{"compound": "gamma-TiCu", "space_group": "P4/nmm", "method": "PBE", "unit cell volume [Å³]": 57.76, "number of atoms in the cell": 4}
{"compound": "Hf2CSe", "space_group": "No. 194", "method": "PBEsol", "volume of the conventional unit cell [Å³]": 124.0, "number of atoms in the cell": 8}
{"compound": "Ag2CdSnSTe3", "space_group": "No. 9", "method": "r2SCAN", "unit cell volume [Å³]": 1003, "number of atoms in the cell": 32}
{"compound": "TaNb3Si3Ge", "space_group": "No. 6", "method": "PBEsol", "unit cell volume (8 atoms) [Å³]": 128.1}
{"compound": "C19H15FeNO3", "space_group": "No. 2", "method": "r2SCAN+rVV10", "unit cell volume (78 atoms) [Å³]": 727.7, "volume per atom [Å³]": 9.330}
{"compound": "intermetallic LaAcAl6", "space_group": "No. 187", "method": "r2SCAN", "unit cell volume [Å³]": 187.7, "number of atoms in the cell": 8}
{"compound": "intermetallic AgCuPdSn", "space_group": "No. 31", "method": "rSCAN", "unit cell volume (Z = 2) [Å³]": 130.2}
{"compound": "Ca2Au2AsSb", "space_group": "No. 156", "method": "PBEsol", "volume of the conventional unit cell [Å³]": 136.3, "number of formula units Z": 1}
{"compound": "SnPb3Se2Te2", "space_group": "C2/m", "method": "PBE", "volume of the unit cell (16 atoms) [Å³]": 518.5, "volume per atom [Å³]": 32.41}
{"compound": "Rb2ZnGeSe4", "space_group": "No. 125", "method": "r2SCAN", "unit-cell volume (16 atoms) [Å³]": 456.5}
{"compound": "Sc6C3Se2", "space_group": "C2/m", "method": "r2SCAN", "cell volume V [Å³]": 379.7, "number of formula units Z": 2}
{"compound": "Ge4SSeTe2", "space_group": "No. 160", "method": "HSE03", "unit cell volume (hexagonal axes) [Å³]": 592.4, "number of atoms in the cell": 24}